First-principles data

Ga2AlBi3 (P-3m1) was studied in PBE, where its volume of the conventional unit cell equals 161.0 Å³, its number of formula units Z equals 1 and its volume per atom equals 26.84 Å³. Ag2Zn3Ga8 (Cmmm) was studied in r2SCAN, where its volume of the conventional unit cell (Z = 2) equals 469.3 Å³ and its volume per atom equals 18.05 Å³. CsCuPdF5 (Imma) was studied in r2SCAN, where its volume of the conventional unit cell equals 530.2 Å³, its number of formula units Z equals 4 and its volume per atom equals 16.57 Å³. Tl2SrCuCl5 (Cmc2_1) was studied in r2SCAN+rVV10, where its volume of the conventional unit cell equals 980.3 Å³, its number of formula units Z equals 4 and its volume per atom equals 27.23 Å³. zincblende SiGe was studied in PET-MAD-S 1.6 (machine-learned potential), where its volume of the conventional unit cell equals 171.3 Å³ and its number of formula units Z equals 4. Na2TaNbO6 (Fm-3m) was studied in PBEsol, where its volume of the conventional unit cell (40 atoms) equals 491.5 Å³. Li2LaSn (Fm-3m) was studied in MACE-MPA-0 (machine-learned potential), where its volume of the conventional unit cell equals 343.4 Å³ and its number of formula units Z equals 4. Cr4USe8 (R-3m) was studied in r2SCAN, where its volume of the conventional unit cell (hexagonal axes) equals 906.8 Å³ and its number of formula units Z equals 3. CdMgZnO3 (Cm) was studied in MACE-MPA-0 (machine-learned potential), where its volume of the conventional unit cell equals 328.8 Å³, its number of formula units Z equals 4 and its volume per atom equals 13.70 Å³. Within SevenNet-0 (machine-learned potential), zinc oxide (ZnO) (P3m1) is found to have a volume of the conventional unit cell of 124.1 Å³ and a number of atoms in the cell of 10. Within r2SCAN+rVV10, InSn2GeTe (P-3m1) is found to have a volume of the conventional unit cell of 326.0 Å³ and a number of atoms in the cell of 10. Within r2SCAN, TiSnO4 (Pnc2) is found to have a volume of the conventional unit cell (12 atoms) of 133.2 Å³. SrIrSi3 (I4mm) was studied in PBE, where its volume of the conventional unit cell equals 184.6 Å³ and its number of formula units Z equals 2. Within r2SCAN, ScTiN2 (P4/mmm) is found to have a volume of the conventional unit cell of 41.56 Å³ and a number of formula units Z of 1. Ba2Pd2Zn (Immm) was studied in r2SCAN, where its volume of the conventional unit cell equals 266.8 Å³ and its number of atoms in the cell equals 10. CaCrBr6 (R-3) was studied in HSE06, where its volume of the conventional unit cell (hexagonal axes) equals 700.7 Å³, its number of atoms in the cell equals 24 and its volume per atom equals 29.20 Å³. LuInC3N6 (R3c) was studied in r2SCAN, where its volume of the conventional unit cell (hexagonal axes, 66 atoms) equals 968.3 Å³. MgGa2ZrN4 (Pc) was studied in r2SCAN, where its volume of the conventional unit cell (16 atoms) equals 202.7 Å³ and its volume per atom equals 12.67 Å³. Within AM05, GaAl3N3As (Pm) is found to have a volume of the conventional unit cell (8 atoms) of 105.3 Å³. Within SevenNet-l3i5 (machine-learned potential), Sc2NO (R-3m) is found to have a volume of the conventional unit cell (hexagonal axes) of 135.6 Å³ and a number of formula units Z of 3. Within r2SCAN, Sr2La2HgZnTl2 (P-4m2) is found to have a volume of the conventional unit cell of 246.3 Å³, a number of formula units Z of 1 and a volume per atom of 30.79 Å³. Within r2SCAN+rVV10, bismuth cobaltite (BiCoO3) (R-3) is found to have a volume of the conventional unit cell (hexagonal axes, 30 atoms) of 413.7 Å³. Within r2SCAN+rVV10, CrTa4NbSi6 (P2/m) is found to have a volume of the conventional unit cell of 198.7 Å³ and a number of atoms in the cell of 12. Within PET-OMAD-S (machine-learned potential), Rb2HI (P4/mmm) is found to have a volume of the conventional unit cell (Z = 1) of 168.1 Å³.